TlRhUSe3 [Cmcm] by r²SCAN+rVV10 => states at the Fermi level 0.35 per eV per atom
Cu2HgSnS4 [Pmn21] by r2SCAN => states at the Fermi level 0.003 per eV per atom
MnRh3Al4 [Pmmm] by r2SCAN => states at the Fermi level 0.35 per eV per atom
YFeAl5 [P4/mmm] by r2SCAN => states at the Fermi level 0.28 per eV per atom
Y11In6Si4 [I4/mmm] by r2SCAN => states at the Fermi level 0.44 per eV per atom
ZrInBi [I4/mmm] by r²SCAN+rVV10 => states at the Fermi level 0.25 per eV per atom
Y3Au2Zn9 [Immm] by r2SCAN => states at the Fermi level 0.38 per eV per atom
Ca5GeSi2 [I4/mcm] by r2SCAN => states at the Fermi level 0.23 per eV per atom